Calculated properties

Formula; Symmetry; Theory; Remark; E_mix (ref. ScRhTe and ScRhS, both F-43m) [meV atom⁻¹]
Rh2SSc2Te; P-4m2; HSE06; doubtful: it includes the strain energy of another functional's geometry; 50.11